{"formula": "grossite CaAl4O7", "xc": "DFT (PBE)", "cell volume [Å³]": 613.4, "number of formula units Z": 4}
{"formula": "triclinic Sb4SeTe5", "sg": "P1, No. 1", "xc": "r2SCAN+D3(BJ)", "cell volume [Å³]": 317.9, "number of atoms in the cell": 10}